monoclinic VS₃ [C2/m, #12] | DFT (r2SCAN) | volume per atom: 19.9 Å3/atom